Calculated properties

According to r2SCAN with HSE06 band edges, a Rh antisite on the La site in orthorhombic RhLaO3 in Pnma, orthorhombic has a no-phonon line energy for hole trapping by the defect in charge state -1 of 1.57 eV.